First-principles data

PBEsol predicts that zinc telluride (ZnTe) [P6_422] (ε_biax = -1.2% in the (11-20) plane) has a min. optical phonon freq. at Γ (imag. as negative) of 45.62 cm⁻¹.